CdGePAs [I212121] | GGA-PBEsol (remark: doubtful: the gap is so narrow that the bands may be inverted) | m_h* (harmonic average over directions) 0.056 mₑ
SnGeO3 [P21/c] | r2SCAN+rVV10 | m_h* (harmonic average over directions) 1.275 mₑ
Cd3Y2O6 [R3m] | r²SCAN | m_h* (harmonic average over directions) 0.886 mₑ
Sc2S2Se [R3m] | vdW-DF | m_h* (harmonic average over directions) 0.991 mₑ
C6H4N2O4 [P21/c], pressure: 1.5 GPa | r2SCAN+D4 (remark: doubtful) | m_h* (harmonic average over directions) 4.163 mₑ
MgCd2Zn3Se6 [Cm] | r2SCAN+D3(BJ)-ATM | m_h* (harmonic average over directions) 0.355 mₑ
CoGa2SSe3 [P1] | TASK (remark: not the ground state; doubtful) | m_h* (harmonic average over directions) 1.690 mₑ
LiAgAlInS4 [I-4], [001]–[100] shear strain: +2.25% | HSE (remark: doubtful) | m_h* (harmonic average over directions) 1.489 mₑ